DFT results

r2SCAN+rVV10 run on guanine (C5H5N5O) (space group P2_1/c) finished: effective mass of holes at 3° to the ab-plane normal = 1.8 mₑ, effective hole mass parallel to b = 7.5 mₑ, m_h* (3° from a) = 11 mₑ
LDA run on Zr3SiSe (space group Cmcm) finished: density of states within about 0.2 eV of the Fermi energy = 0.617 states/eV per atom